Computed values

Formula, Space group, System, Method, Remark, Result
B2 VRu, No. 221, "(111) surface plane, Ru-terminated, with V beneath", r²SCAN, -, WF 4.61 eV
LaPtIn, No. 189, "(0001) surface plane, La3Pt-terminated, with Pt2In3 beneath", r²SCAN, -, WF 2.64 eV
Ba3SnAs3, Pnma, -, r2SCAN+rVV10, -, number of electrons in occupied 5p states per Ba atom 6.0; normalized first moment of the occupied Ba 5p projected density of states about EF -14.23 eV; number of electrons in occupied 5s states per Sn atom 1.5; normalized first moment of the occupied Sn 5s projected density of states about EF -7.93 eV; number of electrons in occupied 5p states per Sn atom 2.5; number of electrons in occupied 4s states per As atom 1.8
Sr2CaMoO6, Fm-3m, holes, HSE06 + SOC, -, 300 K Seebeck coefficient when doped to 1e+18 carriers per cubic centimeter 738 μV K⁻¹; 300 K Seebeck coefficient when doped to 1e+19 carriers per cubic centimeter 540 μV K⁻¹; 300 K Seebeck coefficient when doped to 1e+20 carriers per cubic centimeter 344 μV K⁻¹; 300 K Seebeck coefficient when doped to 1e+21 carriers per cubic centimeter 162 μV K⁻¹
Ti2TaAlIr4Co8, Fmm2, -, PBEsol, -, density of electronic states g(E) within roughly 0.4 eV on either side of the Fermi level 1.144 states/eV per atom; spin polarisation near the Fermi level -14.63 %; max. atomic spin moment ms 0.596 μB; ΔE_mix vs. Pmm2 TiTaIr2Co4 and Pmm2 TiAlIr2Co4 10.47 meV/atom
Ba6Ga5N, No. 167, "(10-11) surface plane, Ga-terminated, with Ba, Ba (out of Ba2Ga) and Ba beneath", r²SCAN, -, WF 2.24 eV
KCrGeSe3, No. 11, -, r2SCAN+rVV10 shifted to the HSE06 gap, -, computed absorption threshold measured from the band-gap energy 0.30 eV; direct-transition absorption onset at α = 10 × 10⁴ cm⁻¹ 1.88 eV; absorption coefficient at 589 nm from direct transitions 9.0 per μm; ideal solar cell efficiency for a 0.5 μm thick absorber with direct absorption only 23.9 %
Mg2Cu2Zn, No. 15, -, r²SCAN, -, imaginary dielectric function ε2 (interband only) at 3 eV 7.7; imaginary dielectric function ε2 (interband only) at 5 eV 3.2
Nb4ZnC2As, No. 187, -, r²SCAN, -, EFG Vzz (Zn) -8.17 ×10²¹ V/m²; Zn-site field-gradient asymmetry parameter 0.00; Zn quadrupolar coupling magnitude 24.1 MHz; highest NQR transition frequency for Zn 7.23 MHz; EFG Vzz (C) 0.16 ×10²¹ V/m²; C-site field-gradient asymmetry parameter 0.00
NiCuAu, No. 63, -, r²SCAN, -, volume-normalised absorption cross-section of a small spherical particle in water over 400–700 nm 19 μm²/μm³; volume-normalised absorption cross-section of a small spherical particle in water over 700–1350 nm 4.7 μm²/μm³
niobium digermanide, No. 139, -, r²SCAN, -, mean Bader basin volume V_Bader of Nb 14.7 Å³; mean Bader basin volume V_Bader of Ge 17.1 Å³
Ca2NiCu4Ga3, P-4m2, -, r²SCAN, -, number of electrons in occupied 3d states per Ni atom 9.0; normalized first moment of the occupied Ni 3d projected density of states about EF -1.31 eV; number of electrons in occupied 3d states per Cu atom 9.7; normalized first moment of the occupied Cu 3d projected density of states about EF -3.31 eV; number of electrons in occupied 4s states per Ga atom 1.5; normalized first moment of the occupied Ga 4s projected density of states about EF -6.50 eV
Ag2CdSnTe4, No. 121, -, r2SCAN+rVV10, -, G 12.6 GPa; Young modulus 34.6 GPa; Poisson ratio (ν) 0.37; mass density 5.97 g cm⁻³; B 44.3 GPa; AU 0.99
Cm2O2(CO3), No. 63, -, r²SCAN, -, E_above_hull 0.0 meV/atom; cohesive energy per atom 6.54 eV atom⁻¹; mass density 9.11 g cm⁻³; total moment μ_tot 0.00 μB per formula unit; formation energy with SOC -2.842 eV atom⁻¹
NbHTeS, No. 160, -, HSE06, -, computed minimum direct band gap 2.50 eV; computed band gap with SOC 1.51 eV; computed Eg^dir (with SOC) 2.40 eV
TbAlTeO6, No. 149, -, r²SCAN, -, average electron effective mass 0.56 m_0
MnGa2I6Cl2, No. 12, -, r2SCAN+U+rVV10 shifted to the HSE06 gap, -, static index of refraction (electronic only) 2.03; high-frequency dielectric constant 4.14; index of refraction at 589 nm 2.12; zero-frequency electronic birefringence Δn(0) 0.136; birefringence at a wavelength of 589 nm 0.160; Abbe coefficient 16
Fe4Co4SiGe3, P-1, -, HSE12s, -, computed electronic band gap 0.00 eV
Mn4As3, No. 12, "(001) surface plane, terminated by half a plane of Mn, with As, Mn, As, Mn and Mn beneath and, on the other side, terminated by half a plane of Mn, with MnAs beneath", r²SCAN, -, mean surface excess energy per unit area 0.79 J m-2; average isotropic surface stress (positive = tensile) 0.4 N/m
monoclinic hafnium oxide, -, tin–lutetium defect pair (Sn_{Hf}–Lu_{Hf}), r²SCAN, -, E_bind for Lu_{Hf} (q = -1) + Sn_{Hf} (q = 0) → (Lu_{Hf}–Sn_{Hf}) (q = -1) (isolated defects minus complex) 0.05 eV; E_bind for Lu_{Hf} (q = -1) + Sn_{Hf} (q = -2) → (Lu_{Hf}–Sn_{Hf}) (q = -3) (isolated defects minus complex) -0.34 eV
Mg2Al2Se3S2, P-3m1, at 600 K, r2SCAN+rVV10, -, κL along a 5.6 W m-1 K-1; lattice thermal conductivity κl in the b direction 5.6 W m-1 K-1
Zr5NbN6, No. 187, -, HSE06, doubtful: it includes the strain energy of another functional's geometry, ΔHf -1.70 eV atom⁻¹
BiIn2SbTe6, No. 6, "biaxially strained by +3% in the (001) plane, cell otherwise fixed", rVV10, -, avg. in-plane stress (+ = tension) 2.155 GPa
VPt2Zn, No. 123, -, r²SCAN, -, compression modulus 205 GPa
Tl2BaRuF8, No. 10, -, r²SCAN, -, atomic volume 18.6 Å³ per atom
ordered Cd0.875Zn0.125Te, No. 216, cadmium self-interstitial, r2SCAN+rVV10 with HSE06 band edges, further charges may be stable, transition level ε(+2/0) measured from the VBM 1.18 eV; transition level ε(+2/0) measured down from the CBM 0.43 eV
Al2Sn3N4, No. 164, -, r2SCAN+rVV10, -, mass density 6.05 g cm⁻³; energy relative to the most stable decomposition products 218 meV/atom; cohesive energy per atom 4.66 eV atom⁻¹; total DOS at the Fermi energy 0.19 per eV per atom
Sc2NSe, No. 166, (11-20) surface plane, r²SCAN, "on (11−20), N next to Sc, H to N", DFT-r2SCAN energy of side-by-side NH3 dissociation products -2.54 eV
Mg3RhSn2, No. 71, -, r²SCAN, -, EFG Vzz (Rh) -1.01 ×10²¹ V/m²; Rh-site field-gradient asymmetry parameter 0.61; EFG Vzz (Sn) -4.37 ×10²¹ V/m²; Sn-site field-gradient asymmetry parameter 0.80
Tl2Ag2TiSe4, No. 21, -, r2SCAN + SOC, -, "bandgap (r2SCAN, SOC included) 1.31 eV"
Sc4NIBr4, No. 12, -, r2SCAN+rVV10, -, solar absorptivity of the opaque material 68 %; T_lum (film thickness 10 nm) 59 %; width of the hyperbolic frequency range 0.33 eV; absorptive part ε2 of the interband dielectric function averaged from 800 to 2500 nm 5.7
orthorhombic CaCl2(010)/rock-salt MgO(100) interface, -, -, r2SCAN+rVV10, -, W_sep 0.201 J m-2; minimum atom–atom distance between film and substrate 2.88 Å; potential step due to the interface dipole 0.272 eV